{"formula": "GaSiSb", "sg": "P-3m1", "xc": "PBEsol", "bulk modulus K [GPa]": 60}
{"formula": "NbRh2Al3", "sg": "P4/mmm", "case": "(110) surface, 10.4 Å thick", "xc": "HSEsol+SOC", "remark": "doubtful: it includes the strain energy of another functional's geometry", "surface energy γ [J/m2]": 2.24}
{"formula": "Mg3Ni2PtIn3", "sg": "P-62m", "xc": "r2SCAN", "density of states at the Fermi level [per eV per atom]": 0.36}
{"formula": "K4Li2AlGaP4", "sg": "I222", "case": "+1.5% biaxial strain in the (001) plane", "xc": "GLLB-SC", "calculated band-gap energy [eV]": 3.10}